At the HSE06 level, Y4Cu2ZnGa (R-3m, rhombohedral) shows a unit cell volume (hexagonal axes) of 536.3 Å³, a number of formula units Z of 3 and a volume per atom of 22.35 Å³. According to rev-vdW-DF2, B4C2Sn (R3m) has a unit cell volume (hexagonal axes, 21 atoms) of 198.0 Å³.